{"compound": "AlB2-type MgB2", "space_group": "P6/mmm", "method": "revTPSS", "remark": "the same as without the splitting, since it is a metal in revTPSS", "highest phonon at Γ with LO-TO splitting [cm⁻¹]": 687}
{"compound": "magnetite (Fe3O4)", "space_group": "Fd-3m", "method": "r2SCAN+rVV10", "remark": "the same as without the splitting, since it is a metal in r²SCAN+rVV10", "highest phonon at Γ with LO-TO splitting [cm⁻¹]": 669}